DFT results

1. trigonal Br6 Pu2 Tl1 (P-31m, trigonal): r2SCAN+U absolute value of the spin moment μS at the Pu site (SOC included) 5.04 μB, net spin magnetisation including spin-orbit coupling 10.72 μB per formula unit
2. Ba2UF8 (I4/mmm): r2SCAN+U absolute value of the spin moment μS at the U site (SOC included) 1.61 μB, net spin magnetisation including spin-orbit coupling 1.90 μB per formula unit
3. monoclinic Ni1 O6 Pt1 Sr2 (C2/m, monoclinic): r2SCAN+U absolute value of the spin moment μS at the Ni site (SOC included) 1.71 μB, absolute value of the spin moment μS at the Pt site (SOC included) 0.52 μB, absolute value of the spin moment μS at the O site (SOC included) 0.17 μB, net spin magnetisation including spin-orbit coupling 3.56 μB per formula unit
4. orthorhombic Au5 Mn1 Pd2 (Pbam, orthorhombic): DFT (r2SCAN) absolute value of the spin moment μS at the Mn site (SOC included) 4.32 μB